{"formula": "Ca₃Mg₂Pt₃In", "sg": "No. 38", "xc": "DFT-r2SCAN", "remark": "metallic, and in good metals electrons carry most of the heat", "B/G": 2.32, "longitudinal elastic wave velocity (vl) [km s⁻¹]": 3.94, "transverse sound velocity [km s⁻¹]": 2.06, "average speed of sound [km s⁻¹]": 2.31, "Debye temperature [K]": 246, "κ_min [W m-1 K-1]": 0.57}
{"formula": "C₁₈H₁₆CdN₁₄O₂", "sg": "No. 2", "xc": "r2SCAN+rVV10", "B/G": 3.13, "longitudinal elastic wave velocity (vl) [km s⁻¹]": 4.53, "transverse sound velocity [km s⁻¹]": 2.15, "average speed of sound [km s⁻¹]": 2.41, "Debye temperature [K]": 340, "κ_min [W m-1 K-1]": 1.1}